First-principles data

HSE06 run on non-crystalline Hf16.67Si16.67O66.67, zirconium substituting for hafnium (remark: this method failed its lab check; a learned potential made the glass) finished: standard deviation over sites of the transition level above valence band (+1/0) = 0.25 eV, standard deviation over sites of the transition level above valence band (0/-1) = 0.22 eV
HSE06 run on amorphous In0.1429Ga0.1429Zn0.1429O0.5714, Pd substitutional on In (remark: this method failed its lab check; a learned potential made the glass) finished: standard deviation over sites of the transition level above valence band (+1/0) = 0.26 eV, standard deviation over sites of the transition level above valence band (0/-1) = 0.29 eV
HSE06 run on amorphous Ta2O5, O vacancy (remark: this method failed its lab check; a learned potential made the glass) finished: standard deviation over sites of the transition level above valence band (+2/+1) = 0.17 eV, standard deviation over sites of the transition level above valence band (+1/0) = 0.34 eV, standard deviation over sites of the transition level above valence band (0/-1) = 0.24 eV, standard deviation over sites of the transition level above valence band (-1/-2) = 0.32 eV, standard deviation over sites of the transition level above valence band (+2/0) = 0.23 eV, standard deviation over sites of the transition level above valence band (+1/-1) = 0.23 eV
HSE06 run on non-crystalline Zn20Sn20O60, carbon interstitial defect (remark: this method failed its lab check; a learned potential made the glass; only 3 of 6 sites gave a value) finished: standard deviation over sites of the transition level above valence band (+4/+3) = 0.29 eV
HSE06 run on amorphous Hf2Si2O5N2, interstitial Na (remark: this method failed its lab check in oxides; a learned potential made the glass; the carrier often lies away from the defect) finished: standard deviation over sites of the transition level above valence band (+1/0) = 0.28 eV
HSE06 run on non-crystalline As40Se60, electrons trapped by the film itself (remark: this method missed its lab check; a learned potential made the glass) finished: standard deviation over sites of the transition level above valence band (0/-1) = 0.21 eV, standard deviation over sites of the transition level above valence band (-1/-2) = 0.15 eV, standard deviation over sites of the transition level above valence band (0/-2) = 0.12 eV
HSE06 run on non-crystalline Al25Si12.5O62.5, silver interstitial defect (remark: this method failed its lab check; a learned potential made the glass; HSE06 spreads holes too much in silica; the carrier often lies away from the defect) finished: standard deviation over sites of the transition level above valence band (+2/+1) = 0.31 eV
HSE06 run on non-crystalline Ti33.33O66.67, arsenic substituting for titanium (remark: this method failed its lab check; a learned potential made the glass) finished: standard deviation over sites of the transition level above valence band (+1/0) = 0.13 eV, standard deviation over sites of the transition level above valence band (0/-1) = 0.44 eV, standard deviation over sites of the transition level above valence band (+1/-1) = 0.18 eV
HSE06 run on non-crystalline Si42.86N57.14, iron substituting for silicon (remark: this method failed its lab check in oxides; a learned potential made the glass; the carrier often lies away from the defect) finished: standard deviation over sites of the transition level above valence band (0/-1) = 0.08 eV, standard deviation over sites of the transition level above valence band (-2/-3) = 0.14 eV
HSE06 run on non-crystalline Al40O60, cobalt substituting for aluminum (remark: this method failed its lab check; a learned potential made the glass; often metastable) finished: standard deviation over sites of the transition level above valence band (-1/-2) = 0.22 eV
HSE06 run on non-crystalline Al50N50, zinc substituting for aluminum (remark: this method failed its lab check in oxides; a learned potential made the glass; the carrier often lies away from the defect) finished: standard deviation over sites of the transition level above valence band (0/-1) = 0.18 eV
HSE06 run on non-crystalline La40O60, magnesium substituting for lanthanum (remark: this method failed its lab check; a learned potential made the glass) finished: standard deviation over sites of the transition level above valence band (0/-1) = 0.19 eV
HSE06 run on amorphous SiO2, Bi on Si's site (remark: this method failed its lab check; a learned potential made the glass; HSE06 spreads holes too much in silica) finished: standard deviation over sites of the transition level above valence band (+1/0) = 0.42 eV, standard deviation over sites of the transition level above valence band (0/-1) = 0.08 eV